Computed values

r2SCAN meta-GGA run on L12 Mn3Rh [Pm-3m] finished: local magnetic moment on Rh = 0.25 μ_B
r2SCAN+rVV10 run on monoclinic PdSiSe3 [C2/m, no. 12], at T = 300 K finished: frequency at 50% cumulative lattice thermal conductivity for 100 nm grains = 66 cm⁻¹, frequency at 90% cumulative lattice thermal conductivity for 100 nm grains = 132 cm⁻¹
r2SCAN+U shifted to the HSE06 gap run on triclinic KVC2O6 [P-1, no. 2] finished: long-wavelength refractive index = 1.70, high-frequency relative permittivity = 2.88, refractive index n (λ = 589 nm) = 1.72, Δn(λ → ∞) = 0.248, Δn(589 nm) = 0.274, reciprocal dispersive power = 34
r2SCAN+rVV10 shifted to the HSE06 gap run on hexagonal CuLa3SiSe7 [P63, no. 173] finished: calculated absorption edge offset above E_g = 0.51 eV, direct absorption onset at α = 10 μm⁻¹ = 3.12 eV, direct-transition absorption coefficient α(589 nm) = 0.00 per μm, photovoltaic efficiency limit of a 0.5 μm film from direct optical transitions = 7.4 %